DFT results

Al2O3 with an IrNi overlayer was studied in DFT (r2SCAN) (remark: a learned potential made the glass; this method failed a lab check: effective work function on HfO₂), where its effective work function equals 4.56 eV.
Within DFT (r2SCAN), HfSiO4 with a crystalline Ti3TaC4 overlayer, interfacial oxygen 2 nm⁻² (remark: a learned potential made the glass; this method failed its lab check) is found to have an effective work function of 3.918 eV.
Within DFT (r2SCAN), ZrO2 with an Ir3V overlayer (remark: a learned potential made the glass; this method failed a lab check: effective work function on HfO₂) is found to have an effective work function of 4.55 eV.
Within DFT (r2SCAN), Al2O3 with a V overlayer (remark: a learned potential made the glass; this method failed a lab check: effective work function on HfO₂) is found to have an effective work function of 3.800 eV.
HfO2 with an In3Mo overlayer was studied in DFT (r2SCAN) (remark: a learned potential made the glass; this method failed a lab check: effective work function on HfO₂), where its effective work function equals 3.971 eV.
Within DFT (r2SCAN), crystalline Lu on amorphous ZrO2 with 2 O/nm² between them (remark: a learned potential made the glass; this method failed its lab check) is found to have an effective work function of 3.596 eV.
ZrO2 with a Hf3Ir overlayer was studied in DFT (r2SCAN) (remark: a learned potential made the glass; this method failed a lab check: effective work function on HfO₂), where its effective work function equals 3.650 eV.
Within DFT (r2SCAN), HfO2 with a Ti3La overlayer (remark: a learned potential made the glass; this method failed a lab check: effective work function on HfO₂) is found to have an effective work function of 3.34 eV.